According to r²SCAN with HSE06 band edges, aluminum on the titanium site (AlTi) in triclinic hafnium titanate (P-1, No. 2) (in the growth regime where the defect forms most readily) (remark: further charges may be stable) has an energy of formation for net charge 0 with the electron chemical potential at the VBM of 1.78 eV and an energy of formation for net charge -1 with the electron chemical potential at the VBM of 2.87 eV.

At the r²SCAN with HSE06 band edges level, a silver-on-zinc antisite (AgZn) in tetragonal AgAlSe4Zn2 (I-42m, No. 121) (in the growth regime where the defect forms most readily) shows an energy of formation for net charge -1 with the electron chemical potential at the VBM of 1.24 eV.

At the r²SCAN with HSE06 band edges level, Br on S's site in AcSF (P4/nmm) (in the growth that favours it most) (remark: Its formation energy is below zero at every Fermi level, so either the crystal takes up this defect in bulk, or a competing phase that would limit it isn't listed) shows an energy of formation for net charge +1 with the electron chemical potential at the VBM of -3.04 eV and an energy of formation for net charge 0 with the electron chemical potential at the VBM of -0.14 eV.

According to r²SCAN+rVV10 with HSE06 band edges, an aluminum-on-tellurium antisite (AlTe) in tetragonal copper aluminium ditelluride (I-42d, No. 122) (in the growth regime where the defect forms most readily) (remark: further charges may be stable) has an energy of formation for net charge 0 with the electron chemical potential at the VBM of 3.51 eV, an energy of formation for net charge -1 with the electron chemical potential at the VBM of 4.73 eV, an energy of formation for net charge -2 with the electron chemical potential at the VBM of 6.42 eV and an energy of formation for net charge -3 with the electron chemical potential at the VBM of 8.79 eV.

At the r²SCAN+rVV10 with HSE06 band edges level, Sb on Se's site in GaSe (P-6m2) (site 2i at 2/3 1/3 0.15, in the growth that favours it most) shows an energy of formation for net charge +1 with the electron chemical potential at the VBM of 1.91 eV, an energy of formation for net charge 0 with the electron chemical potential at the VBM of 1.32 eV and an energy of formation for net charge -1 with the electron chemical potential at the VBM of 1.54 eV.

According to r²SCAN with HSE06 band edges, carbon on the oxygen site (CO) in cubic B6O13Zn4 (I-43m, No. 217) (2a site (0, 0, 0), most favorable growth conditions for the defect) has an energy of formation for net charge 0 with the electron chemical potential at the VBM of 3.72 eV, an energy of formation for net charge -1 with the electron chemical potential at the VBM of 6.28 eV and an energy of formation for net charge -2 with the electron chemical potential at the VBM of 10.54 eV.

At the r²SCAN with HSE06 band edges level, a strontium-on-calcium antisite (SrCa) in monoclinic Ca4O5Sr (C2/m, No. 12) (4i site at (0.4, 0, 0.6), under the growth conditions most favorable for the defect) shows an energy of formation for net charge 0 with the electron chemical potential at the VBM of 0.18 eV.

At the r²SCAN+rVV10 with HSE06 band edges level, aluminum on the zirconium site (AlZr) in β-zirconium nitride bromide (in the growth regime where the defect forms most readily) (remark: further charges may be stable) shows an energy of formation for net charge +2 with the electron chemical potential at the VBM of 2.24 eV and an energy of formation for net charge -1 with the electron chemical potential at the VBM of 3.43 eV.

According to r²SCAN+rVV10 with HSE06 band edges, Sb-site Sm in SbAsSe₃ (Pnma, #62) (under the most favorable growth conditions for the defect) (remark: further charges may be stable) has an energy of formation for net charge +2 with the electron chemical potential at the VBM of 0.60 eV, an energy of formation for net charge 0 with the electron chemical potential at the VBM of 0.72 eV and an energy of formation for net charge -2 with the electron chemical potential at the VBM of 2.40 eV.

According to r²SCAN with HSE06 band edges, Li on Mg's site in Mg2Ti3O8 (P63mc) (site 2b at 1/3 2/3 0, in the growth that favours it most) has an energy of formation for net charge -1 with the electron chemical potential at the VBM of 2.63 eV.

According to r²SCAN with HSE06 band edges, an indium-site vacancy (VIn) in chalcopyrite copper indium disulfide (in the growth regime where the defect forms most readily) has an energy of formation for net charge -3 with the electron chemical potential at the VBM of 4.51 eV.

According to r²SCAN+rVV10 with HSE06 band edges, fluorine on the oxygen site (FO) in triclinic AuClO3Se (P-1, No. 2) (2i, frac. coords. 0.34 0.65 0.05, atomic μ fixed by the host's decomposition phases) (remark: further charges may be stable) has an energy of formation for net charge +1 with the electron chemical potential at the VBM of -0.63 eV.

At the r²SCAN+rVV10 with HSE06 band edges level, a carbon-site vacancy (VC) in triclinic C22H8F8 (P-1, No. 2) (2i site at (0.37, 0.57, 0.68), under the growth conditions most favorable for the defect) shows an energy of formation for net charge 0 with the electron chemical potential at the VBM of 0.88 eV, an energy of formation for net charge -1 with the electron chemical potential at the VBM of 3.67 eV and an energy of formation for net charge -2 with the electron chemical potential at the VBM of 7.09 eV.

According to r²SCAN with HSE06 band edges, an oxygen-site vacancy (VO) in monoclinic BaO9Te4 (C2/c, No. 15) (Wyckoff position 8f (0.01, 0.5, 0.06), at the chemical potential limit most favorable to the defect) (remark: further charges may be stable) has an energy of formation for net charge +2 with the electron chemical potential at the VBM of -2.40 eV, an energy of formation for net charge +1 with the electron chemical potential at the VBM of -0.32 eV and an energy of formation for net charge 0 with the electron chemical potential at the VBM of 1.44 eV.

According to r²SCAN with HSE06 band edges, carbon on the oxygen site (CO) in monoclinic Bi2O11Te4 (P21/c, No. 14) (Wyckoff site 4e at 0.24, 0.17, 0.39, growth conditions giving the lowest defect formation energy) has an energy of formation for net charge +4 with the electron chemical potential at the VBM of -1.92 eV, an energy of formation for net charge +3 with the electron chemical potential at the VBM of -0.16 eV, an energy of formation for net charge +2 with the electron chemical potential at the VBM of 1.81 eV, an energy of formation for net charge +1 with the electron chemical potential at the VBM of 4.14 eV, an energy of formation for net charge -1 with the electron chemical potential at the VBM of 8.25 eV and an energy of formation for net charge -2 with the electron chemical potential at the VBM of 10.44 eV.

According to r²SCAN with HSE06 band edges, interstitial oxygen (O_{i}) in monoclinic dysprosium sesquioxide (C2/m, No. 12) (in the growth regime where the defect forms most readily) (remark: further charges may be stable) has an energy of formation for net charge 0 with the electron chemical potential at the VBM of 1.69 eV, an energy of formation for net charge -1 with the electron chemical potential at the VBM of 4.09 eV and an energy of formation for net charge -2 with the electron chemical potential at the VBM of 6.37 eV.

According to r²SCAN with HSE06 band edges, a vanadium-on-copper antisite in sulvanite Cu3S4V (in the growth regime where the defect forms most readily) has an energy of formation for net charge +2 with the electron chemical potential at the VBM of 1.28 eV, an energy of formation for net charge +1 with the electron chemical potential at the VBM of 0.59 eV, an energy of formation for net charge 0 with the electron chemical potential at the VBM of 1.45 eV and an energy of formation for net charge -1 with the electron chemical potential at the VBM of 3.17 eV.

At the r²SCAN with HSE06 band edges level, aluminum on the beryllium site (AlBe) in orthorhombic BeCdSe2 (Pna21, No. 33) (in the growth regime where the defect forms most readily) shows an energy of formation for net charge +1 with the electron chemical potential at the VBM of -1.58 eV, an energy of formation for net charge 0 with the electron chemical potential at the VBM of 1.20 eV and an energy of formation for net charge -1 with the electron chemical potential at the VBM of 4.12 eV.

According to r²SCAN+rVV10 with HSE06 band edges, nitrogen on the selenium site (NSe) in tetragonal Ag2AlInSe4 (I-4, No. 82) (in the growth regime where the defect forms most readily) has an energy of formation for net charge +1 with the electron chemical potential at the VBM of 3.91 eV, an energy of formation for net charge 0 with the electron chemical potential at the VBM of 3.24 eV and an energy of formation for net charge -1 with the electron chemical potential at the VBM of 3.70 eV.

At the r²SCAN with HSE06 band edges level, interstitial H in Nb2O2(SO4)3 (Pna21) (in the growth that favours it most) shows an energy of formation for net charge +1 with the electron chemical potential at the VBM of -2.74 eV, an energy of formation for net charge 0 with the electron chemical potential at the VBM of 0.96 eV and an energy of formation for net charge -1 with the electron chemical potential at the VBM of 5.53 eV.

At the r²SCAN with HSE06 band edges level, a selenium-site vacancy (VSe) in cubic PRhSe (P213, No. 198) (in the growth regime where the defect forms most readily) (remark: further charges may be stable) shows an energy of formation for net charge +2 with the electron chemical potential at the VBM of 1.70 eV, an energy of formation for net charge +1 with the electron chemical potential at the VBM of 2.27 eV, an energy of formation for net charge 0 with the electron chemical potential at the VBM of 3.02 eV and an energy of formation for net charge -1 with the electron chemical potential at the VBM of 4.51 eV.

At the r²SCAN+rVV10 with HSE06 band edges level, interstitial Zn in CdZn3Se4 (Amm2) (in the growth that favours it most) (remark: further charges may be stable) shows an energy of formation for net charge +2 with the electron chemical potential at the VBM of -0.66 eV and an energy of formation for net charge 0 with the electron chemical potential at the VBM of 3.19 eV.

At the r²SCAN+rVV10 with HSE06 band edges level, interstitial H in MgHg3Se4 (P-43m) (in the growth that favours it most) shows an energy of formation for net charge +1 with the electron chemical potential at the VBM of 0.45 eV and an energy of formation for net charge 0 with the electron chemical potential at the VBM of 1.21 eV.

At the r²SCAN+rVV10 with HSE06 band edges level, Se on Br's site in Cs3Bi2Br9 (P-3m1) (site 3e at 0.5 0 0, in the growth that favours it most) shows an energy of formation for net charge +3 with the electron chemical potential at the VBM of 1.27 eV, an energy of formation for net charge +2 with the electron chemical potential at the VBM of 1.11 eV, an energy of formation for net charge +1 with the electron chemical potential at the VBM of 0.91 eV, an energy of formation for net charge 0 with the electron chemical potential at the VBM of 1.66 eV and an energy of formation for net charge -1 with the electron chemical potential at the VBM of 2.60 eV.